r2SCAN with spin–orbit coupling run on spinel ZnRh2O4, free carriers (electrons) finished: thermopower S with 1e+18 carriers/cm³ at room temperature = -572 uV/K, thermopower S with 1e+19 carriers/cm³ at room temperature = -375 uV/K, thermopower S with 1e+20 carriers/cm³ at room temperature = -189 uV/K, thermopower S with 1e+21 carriers/cm³ at room temperature = -59 uV/K